Calculated properties

According to PBEsol, monoclinic CsO₃Cl [P2₁/m, #11] has a unit cell volume (10 atoms) of 220.6 Å³ and a volume per atom of 22.06 Å³.
According to r2SCAN, orthorhombic Mg₂CdSe₃ [Cmc2₁, #36] has a volume of the unit cell (Z = 4) of 650.6 Å³.
At the LDA level, cubic Sr₂InNbO₆ [Fm3̄m, #225] shows a unit cell volume (Z = 4) of 531.6 Å³.
At the PBEsol level, V5In4 [I4/mmm] shows a volume of the unit cell of 297.2 Å³, a number of atoms in the cell of 18 and a volume per atom of 16.51 Å³.
At the r2SCAN+rVV10 level, hexagonal LaBr₂F [P6₃/mmc, #194] shows a unit cell volume (8 atoms) of 213.7 Å³ and a volume per atom of 26.71 Å³.
According to AM05, TiAl [P-6m2] has a cell volume of 32.52 Å³, a number of atoms in the cell of 2 and a volume per atom of 16.26 Å³.
According to r2SCAN+rVV10, orthorhombic SrGeP₂ [Pna2₁, #33] has a volume of the unit cell (Z = 4) of 396.8 Å³.
According to r2SCAN+rVV10, triclinic C₆H₉O₉P₃ [P1̄, #2] has a conventional cell volume of 537.3 Å³ and a number of atoms in the cell of 54.
According to r2SCAN+rVV10, monoclinic RuAgSb₆ [C2/m, #12] has a unit cell volume of 850.9 Å³, a number of formula units Z of 4 and a volume per atom of 26.59 Å³.
At the PBEsol level, SrPdCdGa2 [P4/nmm] shows a volume of the unit cell (10 atoms) of 211.6 Å³.
According to MACE-MPA-0 (machine-learned potential), cubic K₂SeBr₆ [Fm3̄m, #225] has a unit cell volume (36 atoms) of 1244 Å³.
At the PBEsol level, orthorhombic GeSi₂O₆ [C222, #21] shows a unit cell volume of 263.3 Å³, a number of atoms in the cell of 18 and a volume per atom of 14.63 Å³.
At the PET-OMAD-S (machine-learned potential) level, tetragonal Sc₆AlSn [P4/mmm, #123] shows a cell volume V of 171.3 Å³ and a number of atoms in the cell of 8.
According to r2SCAN+D3(BJ), HfPtSSe3 [Pm] has a unit cell volume of 134.4 Å³ and a number of formula units Z of 1.
According to MACE-MPA-0 (machine-learned potential), rhombohedral BiGaO₃ [R3c, #161] has a cell volume (hexagonal axes) of 379.2 Å³ and a number of atoms in the cell of 30.
According to PBEsol, MnFe2Al [I4/mmm] has a cell volume V (Z = 2) of 87.62 Å³.
According to PET-OMat-S (machine-learned potential), tetragonal NiIn₄ [I4₁/a, #88] has a unit-cell volume of 466.1 Å³, a number of atoms in the cell of 20 and a volume per atom of 23.30 Å³.
At the PBEsol level, Ag2Re4O13 [P2/m] shows a unit cell volume (19 atoms) of 251.9 Å³.
At the r2SCAN+U level, LiCrO2 [Fd-3m] shows a cell volume (64 atoms) of 557.4 Å³.
According to r2SCAN, MgAgAuGa [F-43m] has a volume of the unit cell of 270.2 Å³, a number of atoms in the cell of 16 and a volume per atom of 16.89 Å³.
According to HISS, tetragonal ZrPdAg [I4mm, #107] has a unit-cell volume (6 atoms) of 107.5 Å³.
According to r2SCAN, Sc2CuAl3 [P3m1] has a conventional cell volume (6 atoms) of 105.8 Å³.
At the RPBE level, tetragonal SrSnO3 [I4/mcm] shows a unit cell volume of 288.0 Å³ and a number of atoms in the cell of 20.
According to PBE, trigonal CdHgSSe [P3m1, #156] has a conventional cell volume (4 atoms) of 113.7 Å³.
According to r2SCAN, hexagonal UCo₆Ge₆ [P6/mmm, #191] has a unit cell volume of 173.7 Å³ and a number of formula units Z of 1.
According to r2SCAN, rhombohedral PdSiF₆ [R3̄, #148] has a unit-cell volume (hexagonal axes, Z = 3) of 279.8 Å³.
At the MACE-MPA-0 (machine-learned potential) level, L10 AgPd shows a unit cell volume (Z = 1) of 33.39 Å³ and a volume per atom of 16.69 Å³.
According to r2SCAN+rVV10, NaIrSe2 [P-3m1] has a volume of the conventional unit cell (Z = 1) of 80.88 Å³.
At the r2SCAN+D3(BJ)-ATM level, tetragonal Cs₂PdH₄ [P4₂/mnm, #136] shows a cell volume V of 334.6 Å³ and a number of formula units Z of 2.
At the r2SCAN level, orthorhombic ThNiAg [Cmcm, #63] shows a unit-cell volume of 244.6 Å³ and a number of formula units Z of 4.
According to PBEsol, SrPb2Bi [P4/mmm] has a cell volume V of 122.3 Å³ and a number of formula units Z of 1.
At the PET-OMat-S (machine-learned potential) level, trigonal MgCuTe₂ [P3m1, #156] shows a conventional cell volume (12 atoms) of 356.9 Å³.